DFT results

With r2SCAN meta-GGA, we obtain for sodium gallium hydride (NaGaH4) in I4_1/a a unit cell volume (24 atoms) of 280.8 Å³.
Calculations on Ti5Al3 in Cmmm with r2SCAN meta-GGA yield a cell volume V of 261.3 Å³ and a number of formula units Z of 2.